When the Th-Pd-Hg compound ThPd6Hg in P4/mmm is calculated with r2SCAN, the colour CIELAB (L*) is 76, the colour CIELAB (a*) is -2, the colour CIELAB (b*) is -5 and the colour CIELAB (C*) is 6.
When the Mg-Ti-In compound MgTiIn2 in P4/mmm is calculated with r2SCAN, the colour CIELAB (L*) is 82, the colour CIELAB (a*) is -2, the colour CIELAB (b*) is -2 and the colour CIELAB (C*) is 2.
When the Mg-Pd-Au compound Mg2Pd5Au2 in C2/m is calculated with r2SCAN, the colour CIELAB (L*) is 81, the colour CIELAB (a*) is 0.00, the colour CIELAB (b*) is 4 and the colour CIELAB (C*) is 4.
When the lanthanum gold aluminum germanide LaAu2AlGe in P4/nmm is calculated with r2SCAN, the colour CIELAB (L*) is 76, the colour CIELAB (a*) is -2, the colour CIELAB (b*) is -1 and the colour CIELAB (C*) is 3.
When the Hf-Cu-Pb compound Hf5CuPb3 in P63/mcm is calculated with r2SCAN, the colour CIELAB (L*) is 75, the colour CIELAB (a*) is -2, the colour CIELAB (b*) is 1 and the colour CIELAB (C*) is 2.
We ran r2SCAN+rVV10 on Ag2BeSnTe4 in I-42m and found that its colour CIELAB (L*) is 61, its colour CIELAB (a*) is 0.00, its colour CIELAB (b*) is -3 and its colour CIELAB (C*) is 3.
When Y2MgIn3 in Fmmm is calculated with r2SCAN, the colour CIELAB (L*) is 79, the colour CIELAB (a*) is -2, the colour CIELAB (b*) is 2 and the colour CIELAB (C*) is 3.
We ran r2SCAN on the Sr-La-Cu compound SrLa2Cu2 in P4/mbm and found that its colour CIELAB (L*) is 80, its colour CIELAB (a*) is -2, its colour CIELAB (b*) is 6 and its colour CIELAB (C*) is 6.
When Y2Ni4AsP3 in P-4m2 is calculated with r2SCAN, the colour CIELAB (L*) is 75, the colour CIELAB (a*) is -2, the colour CIELAB (b*) is 0.00 and the colour CIELAB (C*) is 2.
We ran r2SCAN on the Ba-In-Sn compound BaIn3Sn in Imm2 and found that its colour CIELAB (L*) is 82, its colour CIELAB (a*) is 0.00, its colour CIELAB (b*) is -2 and its colour CIELAB (C*) is 2.
We ran r2SCAN on La8NiRh2C in P2/m and found that its colour CIELAB (L*) is 76, its colour CIELAB (a*) is 0.00, its colour CIELAB (b*) is 5 and its colour CIELAB (C*) is 5.
When TaPt3Al2 in P4/mmm is calculated with r2SCAN, the colour CIELAB (L*) is 76, the colour CIELAB (a*) is 0.00, the colour CIELAB (b*) is 5 and the colour CIELAB (C*) is 5.